compound  space group  case  method  remark  result
Zr2NbSb  P4/mmm, no. 123  -  LDA  -  density of states within about 0.2 eV of the Fermi level 0.628 states/eV per atom; mean Fermi velocity 3.965 10⁵ m/s
orthorhombic scandium molybdate  -  -  r²SCAN with HSE06 band edges  only lower bounds  n type limit below conduction band 0.10 eV
cubic potassium hexabromostannate  -  -  HSE06  -  electronic permittivity 3.29; refractive index 1.81; birefringence 0.000; reflectance below the gap 0.084; electronic polarisability 29.8 Å³ per formula unit
C9H19NO7  P1, no. 1  -  r²SCAN+rVV10  -  energy above hull 165 meV/atom; cohesive energy 4.36 eV/atom; density 1.50 g/cm³
Sc2Cr2C3  C2/m, no. 12  -  r2SCAN  -  hydrostatic bulk modulus 170 GPa
K3CeP2S8  P21/c, no. 14  -  HSE06  -  theoretical band gap 3.5 eV
In7Bi3  Cmmm, no. 65  -  r²SCAN+rVV10  -  states at Fermi level with spin-orbit coupling 0.50 per eV per atom
AgIr5S8  F-43m, no. 216  -  r2SCAN  -  unscreened plasma energy of free electrons 1.23 eV; lowest plasmon 21.97 eV; sunlight absorbed by an opaque piece 61 %; daylight through a 10 nm film 39 %; mean interband ε2 from 800 to 2500 nm 19
CsVPS5  P-1  -  r²SCAN+rVV10 shifted to the HSE06 gap  -  refractive index at long wavelengths 2.39; electronic permittivity 5.70; refractive index at 589 nm 2.36; birefringence at long wavelengths 0.422; birefringence at 589 nm 0.153; onset of direct absorption at 1 per μm 1.59 eV
Zr3NbCN2  Imm2  -  r2SCAN  -  density of states within about 0.2 eV of the Fermi level 0.437 states/eV per atom
Al2Si2O7  C2/c, no. 15  -  r2SCAN  -  bulk modulus 146 GPa
ThCu2Sb2  P-3m1  +2.25% biaxial strain in the (0001) plane  HSE06  -  theoretical band gap 0.0 eV
NaY2OsO6  P21/c  -  PBEsol+U  -  strongest infrared line 410 cm-1; strongest infrared line's intensity 1109 km/mol; total infrared intensity 8594 km/mol; highest polar longitudinal frequency 700 cm-1
Na2PdP2O7  C2/c, no. 15  H interstitial  r²SCAN with HSE06 band edges  -  zero phonon line (hole capture at charge 0) 2.37 eV; relaxation energy (hole capture at charge 0) 1.11 eV; mean phonon energy (hole capture at charge 0) 72 meV; lower bound on the Huang Rhys factor (hole capture at charge 0) 15.3; classical barrier to nonradiative capture (hole capture at charge 0) 0.36 eV; emission peak if radiative (hole capture at charge 0) 1.27 eV
ZrMn4Al(110) surface  F-43m, no. 216  ZrMn2Al-terminated, with 2 Mn beneath and, on the other side, terminated by 2 Mn, with ZrMn2Al beneath  r2SCAN  -  mean surface energy 1.72 J/m²; mean tensile surface stress averaged over directions 0.4 N/m
SrSc2HfO6  R3, no. 146  -  PBEsol  -  volume 13 Å³ per atom
ordered Ba0.5Ca0.5O  Pmma, no. 51  -  r2SCAN  -  volume 18 Å³ per atom
MgNi2Ge  P63/mmc  -  r2SCAN  -  interband ε2 (0.5 eV) 40; interband ε2 (0.75 eV) 20; interband ε2 (1 eV) 11; interband ε2 (1.25 eV) 13; interband ε2 (1.5 eV) 14; interband ε2 (2 eV) 15
I-42d CuAlS2(110) on F-43m GaP(110)  -  -  r²SCAN+rVV10 with HSE06 band edges  not checked against measurements  valence offset (film less substrate) -0.60 eV; conduction offset (film less substrate) 0.32 eV
scandium(III) selenide (Sc2Se3)  P-31c, no. 163  -  r2SCAN  -  field gradient Vzz (Se) -4.06 ×10²¹ V/m²; field gradient's asymmetry (Se) 0.76
Y2Ni4PtGe3  P-4m2  -  r2SCAN  -  states at the Fermi level per eV per atom of its element (Y 4d) 0.60; states at the Fermi level per eV per atom of its element (Ni 3d) 0.72; states at the Fermi level per eV per atom of its element (Pt 5d) 0.50; states at the Fermi level per eV per atom of its element (Ge 4s) 0.044; states at the Fermi level per eV per atom of its element (Ge 4p) 0.45
CsSrAsSe4  P21/m, no. 11  -  HSE06  -  theoretical least direct gap 2.06 eV; theoretical band gap with spin-orbit coupling 2.06 eV
Y3PtGa3Ge2  P-62m, no. 189  -  r2SCAN  metallic, and in good metals electrons carry most of the heat  bulk over shear modulus 2.51; longitudinal sound speed 4.27 km/s; transverse sound speed 2.18 km/s; mean sound speed 2.44 km/s; Debye temperature 268 K; minimum lattice thermal conductivity 0.65 W/(m K)
NiPtSb2  P-3m1, no. 164  -  HISS  -  volume 18 Å³ per atom
beta-SrSi2  I41/amd  holes  r²SCAN+SOC  The undoped crystal's own electrons and holes change the coefficient by 10 μV/K or more up to 10²¹ per cm³ at 300 K, up to 10²¹ at 600 K and up to 10²¹ at 900 K, and the second set's often at heavier doping and lower temperature too. Those values, of which some even have their sign reversed, hang on the overlap, and on giving electrons and holes the same relaxation time. r2SCAN can close a real gap. HSE06 gives these bands no gap  Seebeck coefficient at 300 K (doping 1e+18 per cm³) -1 μV/K; Seebeck coefficient at 300 K (doping 1e+19 per cm³) -1 μV/K; Seebeck coefficient at 300 K (doping 1e+20 per cm³) -1 μV/K; Seebeck coefficient at 300 K (doping 1e+21 per cm³) 1 μV/K
Sc3ZrGe2C2  P3m1  -  r2SCAN  -  unscreened plasma energy of free electrons 4.31 eV; least unscreened plasma energy over polarisations 0.79 eV; lowest plasmon 17.25 eV; interband onset 0.33 eV; sunlight absorbed by an opaque piece 47 %; daylight through a 10 nm film 26 %
film of YScO3(001) on InGaP2(100) [zincblende (110)]  -  -  r²SCAN+rVV10  -  work of separation 1.51 J/m²; shortest distance across 1.92 Å; interface dipole -1.29 eV
sodium hexanitrorhodate(III) (Na3Rh(NO2)6)  R-3m, no. 166  -  r2SCAN  -  electron Frohlich coupling 9.89; hole Frohlich coupling 5.53; mean longitudinal polar phonon 39 meV
ZnxCd1−xSe (x = 0.1875)/InP heterojunction, coherently strained to (110)-oriented InP  -  -  HSE06+SOC  -  hole barrier from the first layer into the second -0.287 eV; theoretical first layer's gap 1.460 eV; theoretical second layer's gap 1.384 eV
CrSnF4  C2/c, no. 15  -  r²SCAN+U  -  elastic constant (C44) 31.2 GPa; elastic constant (C55) 20.1 GPa; elastic constant (C66) 11.1 GPa; elastic constant (C15) -0.7 GPa; elastic constant (C25) -3.6 GPa; elastic constant (C35) -21.6 GPa
Cu2GeS3  Fdd2  -  r2SCAN  -  elastic constant (C11) 138 GPa; elastic constant (C12) 38.7 GPa; elastic constant (C13) 66.7 GPa; elastic constant (C22) 144 GPa; elastic constant (C23) 66.7 GPa; elastic constant (C33) 113 GPa
Ca3Al2Ge2  Immm, no. 71  electrons as charge carriers  r²SCAN+SOC  The undoped crystal's own electrons and holes change the coefficient by 10 μV/K or more up to 10²¹ per cm³ at 300 K, up to 10²¹ at 600 K and up to 10²¹ at 900 K, and the second set's often at heavier doping and lower temperature too. Those values, of which some even have their sign reversed, hang on the overlap, and on giving electrons and holes the same relaxation time. r2SCAN can close a real gap. HSE06 gives these bands no gap  Seebeck coefficient at 300 K (doping 1e+18 per cm³) 0 μV/K; Seebeck coefficient at 300 K (doping 1e+19 per cm³) 0 μV/K; Seebeck coefficient at 300 K (doping 1e+20 per cm³) 0 μV/K